PBEsol+DMFT run on Co4ZnGaN2 (space group P-6m2) finished: electronic heat capacity coefficient γ = 13.312 mJ/(mol K²)
PBEsol+DMFT run on MoZn5 (space group P-62m, hexagonal) finished: electronic heat capacity coefficient γ = 6.060 mJ/(mol K²)
PBEsol+DMFT run on VPd (space group P4/nmm, tetragonal) finished: electronic heat capacity coefficient γ = 7.906 mJ/(mol K²)
PBEsol+DMFT run on NbV3Te8 (space group R-3m, rhombohedral), nanosheet, 1 layer finished: electronic heat capacity coefficient γ = 84.05 mJ/(mol K²)
PBEsol+DMFT run on ZrV2WC2 (space group Pmma, orthorhombic) finished: electronic heat capacity coefficient γ = 8.172 mJ/(mol K²)
PBEsol+DMFT run on CrIr3 (space group P63/mmc), (0001) surface, 8.5 Å film finished: electronic heat capacity coefficient γ = 17.340 mJ/(mol K²)
PBEsol+DMFT run on W3VSe5Te3 (space group Pm, monoclinic) finished: electronic heat capacity coefficient γ = 10.75 mJ/(mol K²)
PBEsol+DMFT run on Hf2TiCrN4 (space group Imma, orthorhombic) finished: electronic heat capacity coefficient γ = 26.048 mJ/(mol K²)
PBEsol+DMFT run on TiVN (space group P3m1), (11-20) surface, 7.2 Å film finished: electronic heat capacity coefficient γ = 12.924 mJ/(mol K²)
PBEsol+DMFT run on Sc3CoPt2 (space group P4/mmm, tetragonal), +0.75% biaxial strain in the (001) plane finished: electronic heat capacity coefficient γ = 15.966 mJ/(mol K²)
PBEsol+DMFT run on face-centered cubic ruthenium (Ru) finished: electronic heat capacity coefficient γ = 3.147 mJ/(mol K²) [measured: Ru (A3, P63/mmc): Sommerfeld coefficient 2.8 mJ/(mol K²)]
PBEsol+DMFT run on MoReSe4 (space group P-6m2, hexagonal) finished: electronic heat capacity coefficient γ = 11.226 mJ/(mol K²)